First-principles data

crystal & symmetry & system & method & remark & result \\
\hline
IGZO (ZnInGaO₄) & Cmcm, #63 & - & r²SCAN & - & gap slope with pressure 31.8 meV/GPa; calculated gap slope with log volume -5.25 eV; calculated least direct gap slope with log volume -5.37 eV; hydrostatic bulk modulus 165 GPa \\
Tl₂TiBrCl₅ & I4mm, #107 & - & r2SCAN+rVV10 & - & energy above hull 2 meV/atom; cohesive energy 3.56 eV/atom; density 5.03 g/cm³; formation energy with spin-orbit coupling -1.553 eV/atom \\
Ba₈SrSb₆ & R3̄, #148 & at 600 kelvin & r2SCAN+rVV10 & - & frequency below which heat is carried in 100 nm grains (50%) 28 cm-1; frequency below which heat is carried in 100 nm grains (90%) 89 cm-1 \\
MgHgMn₂Te₄ & R3m, #160 & - & MACE-MPA-0+D3(BJ) (machine-learned potential) & not the ground state & elastic constant C44 8.94 GPa; Poisson's ratio (Hill average) 0.366; longitudinal speed of sound in a polycrystal 3.203 km/s; transverse speed of sound in a polycrystal 1.470 km/s; elastic Debye temperature 154.0 K \\
LaBiO₄ & I4₁/a, #88 & p-type conduction & HSE06+SOC & - & Seebeck coefficient at 900 K (doping 1e+18 per cm³) 867 μV/K; Seebeck coefficient at 900 K (doping 1e+19 per cm³) 669 μV/K; Seebeck coefficient at 900 K (doping 1e+20 per cm³) 470 μV/K; Seebeck coefficient at 900 K (doping 1e+21 per cm³) 272 μV/K \\
Zr₅Ga₂Bi & I4/mcm, #140 & - & r²SCAN & - & plasma frequency 2.51 eV; rms Fermi velocity 2.43 ×10⁵ m/s; resistivity times mean free path 20.0 ×10⁻¹⁶ Ω m²; lowest plasma frequency 2.25 eV; highest plasma frequency 2.63 eV; resistivity times mean free path along best axis 18.7 ×10⁻¹⁶ Ω m² \\
titanium(III) oxide chloride (TiOCl) & Pmmn, #59 & - & r2SCAN+U+rVV10 & - & elastic constant (C44) 12.6 GPa; elastic constant (C55) 17.1 GPa; elastic constant (C66) 52.0 GPa \\
Ca₃CrN₄ & Pmn2₁, #31 & - & r²SCAN & - & hole mass (along a) 2.8 m_e; hole mass (along c) 3.3 m_e; hole mass (along b) 4.7 m_e \\
SrBiO3 & P21/c & F on O's site, site 4e at 0.34 0.04 0.24, in equilibrium with the phases into which the crystal would decompose & r2SCAN with HSE06 band edges & further charges may be stable & formation energy with Fermi level in mid gap 0.84 eV \\
ThAu₂ & P6/mmm, #191 & - & r²SCAN & - & superconducting gap 0.017 meV; London penetration depth 51 nm; coherence length 5400 nm; Sommerfeld coefficient with phonon enhancement 5.0 mJ/(K² mol of formula units); states of both spins at Fermi level 0.51 per eV per atom; plasma energy 4.6 eV \\
ScInN₂ & P2/m, #10 & - & r2SCAN+rVV10 & - & calculated smallest direct gap 2.019 eV \\
CaMgYZn & F-43m & Cu substituting for Zn, 1 in 8 & SevenNet-0 (machine-learned potential) & - & substitution energy 0.54 eV \\
Mg₂P₂Se₆ & R3̄, #148 & at 600 kelvin & r2SCAN+rVV10 & - & lattice thermal conductivity within one 100 nm grain (a) 2.4 W/(m K); lattice thermal conductivity within one 100 nm grain (b) 2.4 W/(m K); lattice thermal conductivity within one 100 nm grain (c) 0.41 W/(m K) \\
cubic Laves phase YNi₂ (110)/cubic InP (110) interface & - & - & r2SCAN+rVV10 & this method failed a lab check: work of separation & work of separation 3.16 J/m² \\
KNaReCl₆ & P3̄1c, #163 & - & r2SCAN+rVV10 shifted to the HSE06 gap & - & onset of direct absorption at 1 per μm 3.26 eV; calculated onset above band gap 0.12 eV; onset of direct absorption at 10 per μm 4.89 eV; direct absorption at 589 nm 0.00 per μm; efficiency of an ideal solar cell 0.5 μm thick by direct absorption 1.5 % \\
Co₄ZnGa₅ & P4/mmm, #123 & - & r²SCAN & - & reflectance (450 nm) 54 %; reflectance (550 nm) 55 %; reflectance (633 nm) 54 %; reflectance (650 nm) 55 % \\
lead fluosilicate (PbSiF₆) & R3̄m, #166 & - & r2SCAN shifted to the HSE06 gap+SOC & - & refractive index at long wavelengths 1.62; electronic permittivity 2.64; refractive index at 589 nm 1.64; birefringence at long wavelengths 0.036; birefringence at 589 nm 0.038; Abbe number 54 \\
HfZrCN & P4/mmm, #123 & - & r²SCAN & - & formation energy -1.55 eV per atom \\
HfFeIrSn & F-43m & - & r²SCAN & - & states at Fermi level with spin-orbit coupling 0.38 per eV per atom \\
DyPtSb & F4̄3m, #216 & - & r²SCAN & - & volume 23.6 Å³ per atom \\
SrGa2TiO6 & C2/c & - & r²SCAN & - & mean electron effective mass 1.70 electron masses \\
CoPd2Te2 & Ibam & - & r²SCAN & - & plasma frequency 2.87 eV; rms Fermi velocity 4.07 ×10⁵ m/s; resistivity times mean free path 26.2 ×10⁻¹⁶ Ω m²; lowest plasma frequency 2.73 eV; highest plasma frequency 3.14 eV; resistivity times mean free path along best axis 24.5 ×10⁻¹⁶ Ω m² \\
TlBr₂F & C2/m, #12 & - & r2SCAN+rVV10 shifted to the HSE06 gap & - & refractive index at long wavelengths 2.00; electronic permittivity 4.01; refractive index at 589 nm 2.13; birefringence at long wavelengths 0.205; birefringence at 589 nm 0.239; onset of direct absorption at 1 per μm 2.77 eV \\
cubic TiW (100) [bcc (100)]/tetragonal WSi₂ (001) interface & - & - & r2SCAN+rVV10 & - & work of separation 5.36 J/m²; shortest distance across 2.63 Å; contact potential -0.861 eV \\
K₃Ca₂TcO₆ & C2/m, #12 & - & HSE06 & - & calculated band gap 1.77 eV \\
Rb₄Hg₃F₁₂ & R3̄m, #166 & - & HSE06 & - & sizes of the largest moments within atomic spheres (Hg) 0.22 μB; sizes of the largest moments within atomic spheres (F) 0.14 μB \\
Y₂ScCu₂ & P4/mbm, #127 & - & r²SCAN & - & field gradient Vzz (Cu) 4.35 ×10²¹ V/m²; field gradient's asymmetry (Cu) 0.41; quadrupole coupling size (Cu) 23.1 MHz; highest NQR line (Cu) 11.9 MHz \\
Ag₂Ga₂TeSe₃ & C2, #5 & Ga antisite on the Ag site, defect formation energy minimized over growth conditions & r2SCAN+rVV10 with HSE06 band edges & further charges may be stable & formation energy with Fermi level at valence band top (charge +2) -0.24 eV; formation energy with Fermi level at valence band top (charge +1) 0.63 eV; formation energy with Fermi level at valence band top (charge 0) 1.41 eV \\
CaLa₂InC & P4/mmm, #123 & - & r²SCAN & - & band centre from the Fermi level (filled shells, In 5p) -0.64 eV; electrons per atom (filled shells, C 2p) 3.4; band centre from the Fermi level (filled shells, C 2p) -1.34 eV \\
YSc₂Au & Cmcm, #63 & - & r²SCAN & - & net magnetic moment 0.37 μB per atom \\
Fe₇Ga & I4/mmm, #139 & - & r²SCAN & - & mean Bader basin volume (Fe) 11.7 Å³; mean Bader basin volume (Ga) 13.0 Å³ \\
Tl₂PaPuSe₄ & P2/m, #10 & - & r2SCAN+rVV10 & - & states at the Fermi level per eV per atom of its element (Tl 6s) 0.001; states at the Fermi level per eV per atom of its element (Tl 6p) 0.024; states at the Fermi level per eV per atom of its element (Pa 6d) 0.32; states at the Fermi level per eV per atom of its element (Pa 5f) 0.93; states at the Fermi level per eV per atom of its element (Pu 6d) 0.13; states at the Fermi level per eV per atom of its element (Pu 5f) 1.10 \\